Calculated properties

YCo4P2 [P4_2/mnm] was studied in r2SCAN, where its unit-cell volume (Z = 2) equals 180.3 Å³ and its volume per atom equals 12.88 Å³.

Within LDA, VCu3 [P4/mmm] is found to have a unit-cell volume of 45.39 Å³ and a number of formula units Z of 1.

Within r2SCAN+rVV10, AgBi8Cu7O8S8 [P-4m2] is found to have a unit-cell volume (32 atoms) of 513.6 Å³.

Within MS2, LiCrGe2O6 [P21/c] is found to have a unit-cell volume of 433.6 Å³ and a number of atoms in the cell of 40.

Within SevenNet-l3i5+D3(BJ) (machine-learned potential), In2Ga4SeS5 [Cm] is found to have a unit-cell volume of 571.3 Å³ and a number of atoms in the cell of 24.

scandium tantalate [C2/m] was studied in r2SCAN, where its unit-cell volume equals 329.5 Å³ and its number of formula units Z equals 4.

Within PBEsol, TaNbB2 [P-6m2] is found to have a unit-cell volume (4 atoms) of 57.41 Å³.

MgHgSe2 [Cm] was studied in PBEsol+D3, where its unit-cell volume equals 427.7 Å³ and its number of formula units Z equals 4.